Simulation summary

According to r²SCAN+rVV10, a neutral vacancy on the magnesium sublattice (V_Mg) in MgCdTe₂ (magnesium cadmium telluride) (P4̄m2) (Mg-rich) has a change in total magnetic moment of 0.0 Bohr magnetons.
According to r²SCAN+U, a neutral vacancy on the oxygen sublattice (V_O) in La₂NiO₃F₂ (Cccm) (site 8h at 0 0.23 0.25, O-rich) has a change in total magnetic moment of 0.0 Bohr magnetons.
According to r²SCAN+U, a neutral Ba vacancy in double perovskite Ba2NiMoO6 (Fm-3m) (Ba-rich) has a change in total magnetic moment of 2 Bohr magnetons.
At the r²SCAN+U level, a neutral vacancy on the oxygen sublattice (v_O) in CaV₄O₁₀ (calcium vanadium oxide) (Pmm2) (site 2g at 0 0.35 0.89, O-rich) shows a change in total magnetic moment of 2 Bohr magnetons.
According to r²SCAN+U, a neutral W vacancy in V5W3O20 (P1) (site 1a at 0.99 0.5 0.5, W-rich) has a change in total magnetic moment of -6 Bohr magnetons.
According to r2SCAN meta-GGA, a neutral vacancy on the zirconium sublattice (V_Zr) in HfZrO₄ (hafnium zirconium oxide) (P1̄) (Zr-rich) has a change in total magnetic moment of 0.0 Bohr magnetons.
According to r²SCAN+U, a neutral Ba vacancy in Ba2CrO4 (Pnma) (site 4c at 0.35 0.25 0.93, Ba-rich) has a change in total magnetic moment of 0.0 Bohr magnetons.
According to r2SCAN meta-GGA, a neutral vacancy on the tungsten sublattice (V_W) in Sr₂CaWO₆ (strontium calcium tungsten oxide) (P2₁/c) (W-rich) has a change in total magnetic moment of 0.0 Bohr magnetons.
At the r²SCAN+U level, a neutral vacancy on the chromium sublattice (V_Cr) in Cr₃(PO₄)₂ (P2₁/c) (site 2a at 0 0 0, Cr-rich) shows a change in total magnetic moment of 2 Bohr magnetons.
At the r²SCAN+U level, a neutral vacancy on the fluorine sublattice (V_F) in MnCrF₅ (manganese chromium fluoride) (C2/c) (site 8f at 0.02 0.3 0.97, F-rich) shows a change in total magnetic moment of 1 Bohr magnetons.
At the r²SCAN+U level, a neutral vacancy on the oxygen sublattice (V_O) in Sr₆YCr(BO₃)₆ (R3̄) (site 18f at 0.04 0.16 0.39, O-rich) shows a change in total magnetic moment of 0.0 Bohr magnetons.